DFT results

Al4Ga3La (#123)
functional: r2SCAN+D4
unit-cell volume (8 atoms): 156.7 Å³